Calculated properties

compound  symmetry  method  calculated bandgap [eV]
Na2HgSnSe4  I-4  DFT-HSE06  1.93